SCAN predicts that LuB2C2 (space group P4/mbm, No. 127) has a density of states within about 0.2 eV of the Fermi level of 0.155 states/eV per atom. rev-vdW-DF2 predicts that Nb3B4 (space group Immm, No. 71) (+2.4% (010) biaxial strain) has a density of states within about 0.2 eV of the Fermi level of 0.300 states/eV per atom. HSE06 predicts that FeCaSrBaSe6 (space group F-43m, No. 216) has a density of states within about 0.2 eV of the Fermi level of 0.458 states/eV per atom, a spin polarisation near the Fermi level of 16.49 % and a largest spin moment on one atom of 3.546 μB. PBEsol gives RuLaNAs (space group P4/nmm, No. 129) a density of states within about 0.2 eV of the Fermi level of 0.447 states/eV per atom, a shear modulus (Hill average) of 75.67 GPa, a Young's modulus (Hill average) of 195.2 GPa, an elastic constant C11 of 225.6 GPa, an elastic constant C12 of 98.91 GPa and an elastic constant C13 of 114.1 GPa. HSE06 predicts that the (010) surface plane of Sn2InAg3 (space group Cmcm, No. 63) (d_slab = 4.3 Å) has a density of states within about 0.2 eV of the Fermi level of 0.362 states/eV per atom. LAK gives molybdenum diphosphide (MoP2) (space group Cmc21, No. 36) (-1.5% [100] uniaxial strain, lateral dimensions fixed) a density of states within about 0.2 eV of the Fermi level of 0.145 states/eV per atom. PBEsol predicts that MnP-type IrSi (space group Pnma) (+1.5% uniaxial strain along [010]) has a density of states within about 0.2 eV of the Fermi level of 0.464 states/eV per atom, an energy relative to the unstrained cell of 0.939 meV/atom and a uniaxial stress, positive in tension of 1.407 GPa. PBEsol predicts that Pd5GaSe (space group P4/mmm) has a density of states within about 0.2 eV of the Fermi level of 0.528 states/eV per atom, a shear modulus (Hill average) of 47.45 GPa, a Young's modulus (Hill average) of 129.8 GPa, an elastic constant C11 of 207.5 GPa, an elastic constant C12 of 143.7 GPa and an elastic constant C13 of 141.8 GPa. LDA gives CuNb2CS2 (space group P3m1, No. 156) ((11-20) plane strained biaxially by -1.5%, remaining dimensions unchanged) a density of states within about 0.2 eV of the Fermi level of 0.271 states/eV per atom. MS-B86bl gives NiAu (space group R-3m) a density of states within about 0.2 eV of the Fermi level of 0.779 states/eV per atom, a mean Fermi velocity of 3.932 10⁵ m/s, a spin polarisation near the Fermi level of -62.07 % and a largest spin moment on one atom of 0.864 μB. HSE06 predicts that the (10-10) surface of SrAu2Cu (space group R-3m) (7.7 Å film) (remark: doubtful) has a density of states within about 0.2 eV of the Fermi level of 0.259 states/eV per atom. TM predicts that Ir2FeCr (space group Pmmm, No. 47) ((001) plane strained biaxially by +3%, remaining dimensions unchanged) (remark: doubtful) has a density of states within about 0.2 eV of the Fermi level of 0.981 states/eV per atom, a mean Fermi velocity of 3.280 10⁵ m/s, a spin polarisation near the Fermi level of -25.91 % and a largest spin moment on one atom of 2.794 μB.